Calculated properties

formula & space group & case & observed & method & remark & result \\
\hline
BaPd6Au6 & Immm, no. 71 & - & - & DFT (r2SCAN) & - & nearest-neighbour Pd–Pd distance 2.71 Å; shortest Pd–Au bond length 2.72 Å; nearest-neighbour Au–Au distance 2.78 Å; shortest Ba–Au bond length 3.21 Å \\
Na3CrTi2Te6 & C2/m, no. 12 & - & - & r²SCAN+rVV10 & - & V/N 26.5 Å3/atom \\
Sr5CaO6 & C2/m, no. 12 & temp. 600 K & - & DFT (r2SCAN) & - & median mean free path Λ of thermal energy carriers 26 nm; v_median of heat-carrying phonons 3.3 km/s; median phonon scattering time for heat-carrying modes 7.1 ps \\
C14 Laves phase DyOs2 & - & - & - & DFT (r2SCAN) & - & ε″ (interband, 3 eV) 20; ε″ (interband, 5 eV) 11 \\
CaMg3Ag2 & P63/mmc, no. 194 & - & - & DFT (r2SCAN) & - & D(E_F) 0.39 per eV per atom \\
calcium metaborate(I) & - & - & density = 2.715 g/cm³ (single crystal, X-ray density, X-ray diffraction) & r²SCAN0 & - & calculated direct gap E_g^dir 8.41 eV; volumetric mass density 2.74 g/cm³; energy above the lowest-energy combination of other phases 28 meV/atom \\
PdNb2S6 & C2/m, no. 12 & 2D form, 2-layer slab & - & rev-vdW-DF2 & - & cleavage energy 0.39 J m-2 \\
Ce2Ni5B4 & C2/m, no. 12 & - & - & DFT (r2SCAN) & metallic, and in good metals electrons carry most of the heat & Pugh ratio (K/G) 2.11; compressional wave velocity 5.55 km/s; shear-wave speed c_s 2.99 km/s; average sound velocity 3.34 km/s; Debye temperature T_D 432 K; minimum lattice thermal conductivity 1.2 W m⁻¹ K⁻¹ \\
Sr6CaZr(BO3)6 & R-3, no. 148 & N at the O position (N_O), Wyckoff site 18f, x = 0.04, y = 0.16, z = 0.38 & - & r²SCAN with HSE06 band edges & - & zero-phonon line energy E_ZPL for capture of an electron by the defect with charge 0 3.82 eV; reorganization energy for electron capture by the q = 0 defect 1.36 eV; average phonon energy ⟨ħω⟩ for electron trapping at a defect of charge 0 77 meV; lower limit of the Huang-Rhys parameter for electron capture at q = 0 17.5; peak photon energy emitted if electron capture by the 0 charge state is radiative 2.47 eV \\
Ag3HfF7 & Cm, no. 8 & O at the F position (O_F), Wyckoff site 4b, x = 0.36, y = 0.19, z = 0.86 & - & hybrid DFT (HSE06) & - & ε(+1/0) − E_v 0.73 eV; E_c − ε(+1/0) 2.76 eV; ε(0/-1) − E_v 1.65 eV; E_c − ε(0/-1) 1.85 eV \\
chromium diboride (CrB2) & P63/mmc, no. 194 & - & CrB2 (hexagonal, P6/mmm): formation enthalpy = -129.8 kJ/mol & DFT (r2SCAN) & - & enthalpy of formation -0.34 eV/atom \\
Ba2MgP2 & Cmc21, no. 36 & - & - & HSE06 with spin–orbit coupling & - & intrinsic electrical conductivity divided by the relaxation time at 900 K 0.00034 ×10¹⁸ per Ω m s \\
chalcopyrite-type CuPN2 & - & - & - & DFT (r2SCAN) & - & V/N 9.6 Å3/atom \\
Pb2CdSn3S6 & C2/m & -3% uniaxial strain along [100], other dimensions held & - & hybrid DFT (HSE06) & - & calculated direct gap E_g,dir 0.641 eV \\
lanthanum(III) formate (La(HCO2)3) & R3m, no. 160 & - & - & r²SCAN shifted to the HSE06 gap & - & zero-frequency electronic refractive index 1.69; clamped-ion dielectric permittivity ε(∞) 2.84; refractive index at a wavelength of 589 nm 1.70; long-wavelength Δn 0.014; optical birefringence at 589 nm 0.018; V-number 52 \\
Mo2OsAl4B2 & Cmmm & spin-orbit: if heavy & - & the Boltzmann equation for a metal (on r²SCAN's electron-phonon coupling, with PBEsol's spin-orbit correction) & - & intrinsic (phonon-limited) resistivity ρ_e-ph at T = 300 K (r²SCAN plus SOC correction, if any) 39.10 μΩ-cm; phonon-limited resistivity along the most conductive direction at 300 K 22.06 μΩ-cm; ratio of the largest to the smallest principal resistivity 11.28; electronic mean free path ℓ at T = 300 K from r²SCAN, with any spin–orbit coupling correction included 10.8 nm; r2SCAN Drude scattering time τ of electrons at 300 K, including any SOC correction 21.5 fs; r2SCAN square-wire resistivity ρ (w = 8 nm, T = 300 K, any SOC correction included) 38.6 μΩ-cm \\
SrMg3TiN4 & I41/a, no. 88 & self-trapped hole (STH) & - & DFT (r2SCAN) & - & polaron self-trapping energy 0.10 eV; level position above the VBM 0.69 eV; structural distortion energy ΔE_dist 0.59 eV \\
CuAg5 & C2/m, no. 12 & - & - & DFT (r2SCAN) & - & average imaginary part of the interband relative permittivity (800–2500 nm) 2.1 \\
Rb2Cu3FeF12 & P1 & - & - & r²SCAN+U & - & average net Bader charge per Rb atom 0.94 e; average net Bader charge per Cu atom 1.58 e; average net Bader charge per Fe atom 2.15 e; average net Bader charge per F atom -0.73 e \\
La6Ge2PS3 & C2/m & - & - & r²SCAN+rVV10 & - & main component V_zz of the EFG tensor at P 0.77 ×10²¹ V/m²; electric field gradient asymmetry η at the phosphorus nucleus 0.60 \\
K2CoPd2O6 & C2/m & - & - & hybrid DFT (HSE06) & - & calculated energy gap 2.12 eV \\
Nowotny–Juza lithium zinc phosphide & - & - & - & a fit to the RPA's screening (on r²SCAN's bands) & - & range-separation parameter μ 1.25 Å⁻¹ \\
Cs3KRb2Se6 & Imm2, no. 44 & cell parameters taken from Cs3KRb2S6 & - & B1WC & - & calculated direct gap E_g,dir 2.647 eV \\
ThRu2Si2 & I4/mmm, no. 139 & - & - & DFT (r2SCAN) & - & dω/dP of the highest-frequency phonon 2.8 cm-1/GPa; Grüneisen parameter of the highest-frequency mode 1.24; minimum of −∂ln ω_i/∂ln V over modes with ω_i ≥ 50 cm-1 0.9; B 172 GPa \\